At the r2SCAN+rVV10 level, trigonal In2Se [#164] shows a 5s-projected local density of states at the Fermi level per eV per indium atom of 0.12, a 5p-projected local density of states at the Fermi level per eV per indium atom of 0.23 and a 4p-projected local density of states at the Fermi level per eV per selenium atom of 0.12.